DFT results

formula & space group & functional & result \\
\hline
MgInAlO4 & P4122 & DFT-r2SCAN & conventional cell volume (28 atoms) 302.7 Å³ \\
CsYO2 & P63/mmc, #194 & DFT-r2SCAN & volume of the conventional unit cell (8 atoms) 147.8 Å³ \\